Crystal, Symmetry, Method, Remark, Result
N1 O1 Y2, #166, r2SCAN meta-GGA, -, cell volume (hexagonal axes) 170.4 Å³; number of atoms in the cell 12; volume per atom 14.20 Å³
Ta2Si, I4/mcm, MACE-MPA-0 (machine-learned potential), -, cell volume V (Z = 4) 194.4 Å³
Ge2 La1 Rh2, #139, r2SCAN meta-GGA, -, unit cell volume 186.8 Å³; number of formula units Z 2; volume per atom 18.68 Å³
Ba4Ge3O10, C2/c, r2SCAN meta-GGA, -, unit cell volume 1153 Å³; number of formula units Z 4; volume per atom 16.95 Å³
ordered AlP0.25As0.5Sb0.25, #38, DFT (PBEsol), -, cell volume V (32 atoms) 760.4 Å³
La1 Mo1 O1 P1, #129, r2SCAN meta-GGA, -, cell volume (Z = 2) 144.1 Å³
C2H6SBr4, #11, r2SCAN+D4, -, volume of the unit cell (26 atoms) 467.2 Å³
Cu1 Fe3 Zn4, #229, DFT (PBEsol), not the ground state, conventional cell volume (Z = 2) 193.4 Å³; volume per atom 12.09 Å³
Co2 Rh2 Ru3, #12, DFT (PBEsol), -, unit cell volume (Z = 2) 176.3 Å³
Pd3AuB, Pm-3m, r2SCAN meta-GGA, -, unit cell volume (Z = 1) 72.00 Å³
B1 In3 N4, #166, PET-OMat-S (machine-learned potential), -, unit cell volume (hexagonal axes) 268.2 Å³; number of formula units Z 3; volume per atom 11.17 Å³
W5Nb, P4/mmm, rMS-RPBEl, -, volume of the unit cell 96.52 Å³; number of atoms in the cell 6
Al1 Se1 Si1, #166, DFT-LDA, -, cell volume V (hexagonal axes) 414.4 Å³; number of atoms in the cell 18; volume per atom 23.02 Å³
RbLi2ScSb2, P-3m1, r2SCAN meta-GGA, -, cell volume (6 atoms) 162.9 Å³
BaOs2As2, I4/mmm, r2SCAN+rVV10, -, conventional cell volume (Z = 2) 213.3 Å³
Co3 Ni1 Zr2, #166, DFT (PBEsol), -, "unit cell volume (hexagonal axes, Z = 3) 237.7 Å³"